Simulation summary

CaPd2Pt3 (space group P6/mmm, no. 191)
functional: r2SCAN meta-GGA
mean net atomic charge of Ca from Bader analysis: 1.50 e
mean net atomic charge of Pd from Bader analysis: -0.16 e
mean net atomic charge of Pt from Bader analysis: -0.39 e

Ba2AgCo3F12 (space group C2/m, no. 12)
functional: r2SCAN+U
mean net atomic charge of Ag from Bader analysis: 0.80 e
mean net atomic charge of Ba from Bader analysis: 1.75 e
mean net atomic charge of Co from Bader analysis: 1.69 e
mean net atomic charge of F from Bader analysis: -0.78 e

Ca6Al2O (space group C2/m)
functional: r2SCAN meta-GGA
mean net atomic charge of Ca from Bader analysis: 1.24 e
mean net atomic charge of Al from Bader analysis: -2.65 e
mean net atomic charge of O from Bader analysis: -1.58 e

LaTiIr2Al (space group I-4m2)
functional: r2SCAN meta-GGA
mean net atomic charge of La from Bader analysis: 1.56 e
mean net atomic charge of Ti from Bader analysis: 1.41 e
mean net atomic charge of Ir from Bader analysis: -2.41 e
mean net atomic charge of Al from Bader analysis: 1.85 e

Y3Ni2Ge4 (space group C2/m, no. 12)
functional: r2SCAN meta-GGA
mean net atomic charge of Y from Bader analysis: 1.63 e
mean net atomic charge of Ni from Bader analysis: -0.46 e
mean net atomic charge of Ge from Bader analysis: -0.99 e

BaSrZnGa (space group F-43m)
functional: r2SCAN meta-GGA
mean net atomic charge of Ba from Bader analysis: 1.04 e
mean net atomic charge of Sr from Bader analysis: 1.28 e
mean net atomic charge of Zn from Bader analysis: -0.92 e
mean net atomic charge of Ga from Bader analysis: -1.40 e

BaZnH4 (space group I41/amd, no. 141)
functional: r2SCAN meta-GGA
mean net atomic charge of Ba from Bader analysis: 1.51 e
mean net atomic charge of Zn from Bader analysis: 0.65 e
mean net atomic charge of H from Bader analysis: -0.54 e

Sr4CmTi5O15 (space group C2/m)
functional: r2SCAN+U
mean net atomic charge of Sr from Bader analysis: 1.63 e
average QTAIM charge on Cm: 2.15 e
mean net atomic charge of Ti from Bader analysis: 2.32 e
mean net atomic charge of O from Bader analysis: -1.35 e

Na5SnAs3 (space group P21/c)
functional: r2SCAN meta-GGA
mean net atomic charge of Na from Bader analysis: 0.81 e
mean net atomic charge of Sn from Bader analysis: 0.64 e
mean net atomic charge of As from Bader analysis: -1.57 e

Ba4YRu3O12 (space group Cm, no. 8)
functional: r2SCAN meta-GGA
mean net atomic charge of Ba from Bader analysis: 1.62 e
mean net atomic charge of Y from Bader analysis: 2.20 e
mean net atomic charge of Ru from Bader analysis: 1.84 e
mean net atomic charge of O from Bader analysis: -1.18 e

SrCa3Sn4O12 (space group Pm)
functional: r2SCAN meta-GGA
mean net atomic charge of Sr from Bader analysis: 1.61 e
mean net atomic charge of Ca from Bader analysis: 1.61 e
mean net atomic charge of Sn from Bader analysis: 2.57 e
mean net atomic charge of O from Bader analysis: -1.39 e

Si(NH3)2F4·2NH3 (space group Cmce)
functional: r2SCAN+rVV10
mean net atomic charge of Si from Bader analysis: 3.36 e
mean net atomic charge of N from Bader analysis: -1.29 e
mean net atomic charge of H from Bader analysis: 0.44 e
mean net atomic charge of F from Bader analysis: -0.88 e

Ca2Ni16Zn (space group R3m)
functional: r2SCAN meta-GGA
mean net atomic charge of Ca from Bader analysis: 1.37 e
mean net atomic charge of Ni from Bader analysis: -0.19 e
mean net atomic charge of Zn from Bader analysis: 0.32 e

BaCa2Pt2 (space group I4/mmm, no. 139)
functional: r2SCAN meta-GGA
mean net atomic charge of Ba from Bader analysis: 1.22 e
mean net atomic charge of Ca from Bader analysis: 1.25 e
mean net atomic charge of Pt from Bader analysis: -1.86 e

BiHgN (space group P-1)
functional: r2SCAN+rVV10
mean net atomic charge of Bi from Bader analysis: 0.14 e
mean net atomic charge of Hg from Bader analysis: -0.11 e
mean net atomic charge of N from Bader analysis: -0.03 e

RaFeAtO6 (space group P312, no. 149)
functional: r2SCAN+U
mean net atomic charge of Ra from Bader analysis: 1.75 e
mean net atomic charge of Fe from Bader analysis: 1.93 e
mean net atomic charge of At from Bader analysis: 3.29 e
mean net atomic charge of O from Bader analysis: -1.16 e

C12H8CdCl2N2 (space group C2/c, no. 15)
functional: r2SCAN+rVV10
mean net atomic charge of N from Bader analysis: -1.33 e
mean net atomic charge of H from Bader analysis: 0.10 e
mean net atomic charge of Cd from Bader analysis: 1.24 e
mean net atomic charge of C from Bader analysis: 0.17 e
mean net atomic charge of Cl from Bader analysis: -0.69 e

Sr5Zn5Ga2 (space group C2/m, no. 12)
functional: r2SCAN meta-GGA
mean net atomic charge of Sr from Bader analysis: 1.30 e
mean net atomic charge of Zn from Bader analysis: -0.91 e
mean net atomic charge of Ga from Bader analysis: -0.98 e

ZrRhIrZn (space group F-43m)
functional: r2SCAN meta-GGA
mean net atomic charge of Zr from Bader analysis: 1.77 e
mean net atomic charge of Rh from Bader analysis: -0.78 e
mean net atomic charge of Ir from Bader analysis: -1.35 e
mean net atomic charge of Zn from Bader analysis: 0.36 e

Ti2WRu (space group P4/mmm)
functional: r2SCAN meta-GGA
mean net atomic charge of Ti from Bader analysis: 1.29 e
mean net atomic charge of W from Bader analysis: -1.14 e
mean net atomic charge of Ru from Bader analysis: -1.44 e

CaMg3Si4O12 (space group C2)
functional: r2SCAN meta-GGA
mean net atomic charge of Ca from Bader analysis: 1.62 e
mean net atomic charge of Mg from Bader analysis: 1.77 e
mean net atomic charge of Si from Bader analysis: 3.32 e
mean net atomic charge of O from Bader analysis: -1.69 e

Ba2IrAl (space group R3m, no. 160)
functional: r2SCAN+rVV10
mean net atomic charge of Ba from Bader analysis: 0.79 e
mean net atomic charge of Ir from Bader analysis: -2.90 e
mean net atomic charge of Al from Bader analysis: 1.32 e

La3Pd4Zn7 (space group C2/m, no. 12)
functional: r2SCAN meta-GGA
mean net atomic charge of La from Bader analysis: 1.49 e
mean net atomic charge of Pd from Bader analysis: -1.00 e
mean net atomic charge of Zn from Bader analysis: -0.06 e

Rb4H3Cl (space group Cmmm, no. 65)
functional: r2SCAN+rVV10
mean net atomic charge of Rb from Bader analysis: 0.79 e
mean net atomic charge of H from Bader analysis: -0.78 e
mean net atomic charge of Cl from Bader analysis: -0.85 e